LaScNi$_{2}$Bi$_{2}$ (space group P-4m2), temperature: 300, bands: hse06 / Boltzmann transport at a constant relaxation time (r2SCAN's bands fitted to HSE06's, with spin-orbit coupling) / Seebeck coefficient without doping at 300 K: 32 μV/K